Computed values

r2SCAN+U run on Ba1 Co4 Cu4 O24 Sr7 in Cm, monoclinic finished: magnetic moment per formula unit = 11.90 μB